Simulation summary

r2SCAN meta-GGA gives CoHf6Sb2 (P-62m, #189) a bulk modulus K of 134 GPa.